{"compound": "Fe2Ni3Rh", "space_group": "Cmmm", "method": "DFT (r2SCAN)", "log moment slope with log volume": 0.69, "hydrostatic bulk modulus [GPa]": 201}
{"compound": "CuMgRhO4", "space_group": "Imma", "method": "DFT (r2SCAN)", "log moment slope with log volume": 0.04, "hydrostatic bulk modulus [GPa]": 176}
{"compound": "Ag2SiF7", "space_group": "C2/c", "method": "r2SCAN+rVV10", "log moment slope with log volume": -0.15, "hydrostatic bulk modulus [GPa]": 54.6}
{"compound": "Ti7Al6", "space_group": "R-3m", "method": "DFT (r2SCAN)", "log moment slope with log volume": 5.03, "hydrostatic bulk modulus [GPa]": 114}
{"compound": "antiperovskite Mn3PtN", "space_group": "Pm-3m", "method": "DFT (r2SCAN)", "log moment slope with log volume": 0.72, "hydrostatic bulk modulus [GPa]": 139}
{"compound": "Mn2TaSe6", "space_group": "C2/m", "method": "r2SCAN+rVV10", "log moment slope with log volume": 0.21, "hydrostatic bulk modulus [GPa]": 32.1}
{"compound": "CuSeO4·5H2O", "space_group": "P-1", "method": "r2SCAN+rVV10", "log moment slope with log volume": 0.01, "hydrostatic bulk modulus [GPa]": 36.4}
{"compound": "LaNbSi", "space_group": "P4/nmm", "method": "DFT (r2SCAN)", "log moment slope with log volume": 1.76, "hydrostatic bulk modulus [GPa]": 66.7}